{"formula": "Al2CO", "sg": "P-6m2, hexagonal", "xc": "PBEsol", "unit cell volume (4 atoms) [Å³]": 42.00, "volume per atom [Å³]": 10.50}
{"formula": "Zn2HfGeO6", "sg": "P21/c, monoclinic", "xc": "r2SCAN", "unit cell volume (40 atoms) [Å³]": 494.0}
{"formula": "ZrTa5C6", "sg": "P-3m1, trigonal", "xc": "PET-OMAD-S (machine-learned potential)", "unit cell volume [Å³]": 134.3, "number of atoms in the cell": 12}
{"formula": "Ba5Ru2O10", "sg": "C2221", "xc": "r2SCAN", "unit cell volume [Å³]": 1108, "number of formula units Z": 4}
{"formula": "BaZrS3", "sg": "I4/mcm, tetragonal", "xc": "HSE06", "unit cell volume (Z = 4) [Å³]": 495.8, "volume per atom [Å³]": 24.79}
{"formula": "Ir2FeGa", "sg": "P4/mmm, tetragonal", "xc": "r2SCAN", "unit cell volume [Å³]": 54.72, "number of atoms in the cell": 4}
{"formula": "SnNb2O6", "sg": "C2/c, monoclinic", "xc": "r2SCAN", "unit cell volume (36 atoms) [Å³]": 469.0}
{"formula": "Pb4HfTi3O12", "sg": "R3m, rhombohedral", "xc": "HSE06", "unit cell volume (hexagonal axes, 60 atoms) [Å³]": 780.0}